First-principles data

CaZn₂Sb₂ [P-3m1, No. 164] by DFT (r2SCAN) → unit cell volume 127.3 Å³, number of formula units Z 1
RaBaF₄ [R-3m, No. 166] by DFT (r2SCAN) → conventional cell volume (hexagonal axes, Z = 3) 374.4 Å³
fluorite-type PtSn₂ [Fm-3m, No. 225] by r2SCAN+SOC → conventional cell volume (12 atoms) 271.5 Å³
HfFeH₂ [Cmmm, No. 65] by DFT (PBEsol) (remark: doubtful) → cell volume 133.2 Å³, number of atoms in the cell 16
AlBiS [Cmc2₁, No. 36] by DFT (r2SCAN) → volume of the conventional unit cell 331.3 Å³, number of formula units Z 4
K₅LiSb₂ [R-3m, No. 166] by DFT (PBEsol) → volume of the unit cell (hexagonal axes) 884.9 Å³, number of formula units Z 3
In₄NP₂As [Pm, No. 6] by PET-OMat-S (machine-learned potential) → unit-cell volume (Z = 1) 193.4 Å³
La₂Zn₅Si₃ [P-4m2, No. 115] by DFT (r2SCAN) → cell volume V (10 atoms) 188.3 Å³, volume per atom 18.83 Å³
CsICl₂ [R-3m, No. 166] by r2SCAN+rVV10 → volume of the unit cell (hexagonal axes, Z = 3) 613.9 Å³
MnFeB8 [P2/m] by DFT (r2SCAN) → conventional cell volume 71.53 Å³, number of formula units Z 1, volume per atom 7.153 Å³
PbHg₂O₂(SO₄) [P-1, No. 2] by DFT (r2SCAN) → unit cell volume 317.6 Å³, number of formula units Z 2
Cr₆O [P-31m, No. 162] by DFT (LDA) → conventional cell volume 72.29 Å³, number of atoms in the cell 7, volume per atom 10.33 Å³